Simulation summary

compound, symmetry, observed, functional, result
Fe5Si3, I4/mcm, Fe5Si3 (P63/mcm): density = 6.474 g/cm³ (X-ray), r2SCAN, convex hull distance ΔE_hull 9 meV/atom; crystal binding energy relative to isolated atoms 4.90 eV/atom; density of states at the Fermi level 0.37 per eV per atom; band-structure Sommerfeld coefficient γ_band 7.04 mJ/(mol K²); crystal density 6.67 g cm⁻³
Hf2ZrTiN, P4/mmm, -, r2SCAN, convex hull distance ΔE_hull 117 meV/atom; crystal binding energy relative to isolated atoms 6.33 eV/atom; density of states at the Fermi level 0.97 per eV per atom; band-structure Sommerfeld coefficient γ_band 11.45 mJ/(mol K²); crystal density 9.81 g cm⁻³; heat of formation with spin-orbit effects included -0.756 eV/atom